Compound, Space group, Method, Result
SrAg2GaSn, Imm2, r2SCAN meta-GGA, energy above hull 38 meV/atom; cohesive energy 3.08 eV/atom; states at Fermi level 0.49 per eV per atom; unenhanced Sommerfeld coefficient 5.80 mJ/(mol K²); density 6.94 g/cm³; formation energy with spin-orbit coupling -0.351 eV/atom
La4Ni3Ir, Pmm2, r2SCAN meta-GGA, energy above hull 22 meV/atom; cohesive energy 5.01 eV/atom; states at Fermi level 0.71 per eV per atom; unenhanced Sommerfeld coefficient 13.36 mJ/(mol K²); density 8.30 g/cm³; formation energy with spin-orbit coupling -0.398 eV/atom
La9Ga4, I4/m, r2SCAN meta-GGA, energy above hull 4 meV/atom; cohesive energy 4.05 eV/atom; states at Fermi level 0.87 per eV per atom; unenhanced Sommerfeld coefficient 26.8 mJ/(mol K²); density 6.34 g/cm³
YAgAu, P4/nmm, r2SCAN meta-GGA, energy above hull 6 meV/atom; cohesive energy 4.12 eV/atom; states at Fermi level 0.33 per eV per atom; unenhanced Sommerfeld coefficient 2.34 mJ/(mol K²); density 10.3 g/cm³; formation energy with spin-orbit coupling -0.653 eV/atom